hafnium gallium oxide Hf2GaO (R3m) by HISS → volume of the conventional unit cell (hexagonal axes, 12 atoms) 183.4 Å³
Bi4As2Se3 (P-3m1) by r2SCAN meta-GGA → volume of the unit cell 266.8 Å³, number of atoms in the cell 9
HgZn2SeTe2 (Imm2) by r2SCAN meta-GGA → unit cell volume 344.9 Å³, number of formula units Z 2
ordered PbSi0.5Ge1.5 (P3m1) by DFT (PBE) → volume of the unit cell (6 atoms) 175.9 Å³